Computed values

[HSE06+SOC] hexagonal Ba3AsN in P63/mmc: conductivity-to-relaxation-time ratio (undoped, a direction, 900 K) = 0.00083 ×10¹⁸ per Ω m s, relaxation-time-normalized electrical conductivity of the undoped crystal parallel to the c axis at 900 K = 0.00063 ×10¹⁸ per Ω m s